Calculated properties

Q: What does GGA-PBEsol give for Ag2GaBS4 in I-4?
A: The lowest optical phonon at the zone centre (negative if imaginary) is 31.42 cm⁻¹, the mean electronic relative permittivity is 7.771, the mean linear thermal expansion coefficient at 300 K is 6.396 10⁻⁶/K, the mean Grüneisen parameter at 300 K is 0.843, the heat capacity at constant pressure at 300 K is 171.68 J/(mol K) and the entropy at 298.15 K is 236.24 J/(mol K).

Q: What does r²SCAN give for Fe3Ni12Pd in P4/mmm?
A: The energy above hull is 18 meV/atom, the cohesive energy is 4.71 eV/atom, the states at Fermi level is 0.66 per eV per atom, the unenhanced Sommerfeld coefficient is 24.8 mJ/(mol K²) and the density is 9.17 g/cm³.

Q: What does r2SCAN, quasi-harmonic to first order, at constant pressure, with the electrons' part, if any give for Cu13Cd2Sn3 in I-4m2?
A: The heat capacity at constant pressure at 300 K by r2SCAN is 455 J/(mol K).

Task: estimate the PBEsol+DMFT at 600 K with a fixed double counting result for Pd3Si in Pm-3m.
Answer: magnetic ions' share of the states at the poorer edge of the gap by DMFT, taken as 0 if there is no gap or a wide band sets it 0.00 % and electronic heat capacity coefficient by DMFT 1.484 mJ/(mol K²)

Task: estimate the r²SCAN result for HfNi15Sn4 in P4/mmm.
Answer: energy above hull 6 meV/atom, cohesive energy 4.66 eV/atom, states at Fermi level 0.44 per eV per atom, unenhanced Sommerfeld coefficient 21.0 mJ/(mol K²), density 10.15 g/cm³ and formation energy with spin-orbit coupling -0.202 eV/atom

Task: estimate the PBEsol+DMFT result for CdI2-type TiTe2 (-1% uniaxial strain parallel to [11-20]).
Answer: electronic heat capacity coefficient γ 3.834 mJ/(mol K²)

Task: estimate the r²SCAN result for CaMgSn in P4/nmm.
Answer: vibrational entropy (50 K) 11.7 J/(mol K), vibrational entropy (100 K) 38.1 J/(mol K), vibrational entropy (200 K) 79.8 J/(mol K), vibrational entropy (298 K) 107.4 J/(mol K), vibrational entropy (600 K) 158.4 J/(mol K) and vibrational entropy (1000 K) 196.2 J/(mol K)

Q: What does r²SCAN give for Fe3Sn2 with Zn on 6 of 12 Fe sites (remark: it fails the test of stability)?
A: The volume change on forming from the elements is -5.56 %, the heat of formation is 0.114 eV/atom and the energy above competing phases is 0.11 eV/atom.

Task: estimate the r2SCAN+rVV10 result for LaIrCl in P-3m1.
Answer: energy above hull 52 meV/atom, cohesive energy 6.05 eV/atom, states at Fermi level 0.22 per eV per atom, unenhanced Sommerfeld coefficient 1.56 mJ/(mol K²), density 7.58 g/cm³ and formation energy with spin-orbit coupling -1.661 eV/atom

Task: estimate the r²SCAN result for LaZrZn17 in R3m.
Answer: energy above hull 26 meV/atom, cohesive energy 2.06 eV/atom, states at Fermi level 0.18 per eV per atom, unenhanced Sommerfeld coefficient 8.2 mJ/(mol K²) and density 7.59 g/cm³

Q: What does r²SCAN give for Nb2MoRh in P4/mmm?
A: The energy above hull is 44 meV/atom, the cohesive energy is 6.24 eV/atom, the states at Fermi level is 0.79 per eV per atom, the unenhanced Sommerfeld coefficient is 7.44 mJ/(mol K²) and the density is 9.80 g/cm³.

Q: What does r²SCAN give for SrS2O7 in P-1?
A: The vibrational entropy (50 K) is 41 J/(mol K), the vibrational entropy (100 K) is 88 J/(mol K), the vibrational entropy (200 K) is 162 J/(mol K), the vibrational entropy (298 K) is 220 J/(mol K), the vibrational entropy (600 K) is 351 J/(mol K) and the vibrational entropy (1000 K) is 465 J/(mol K).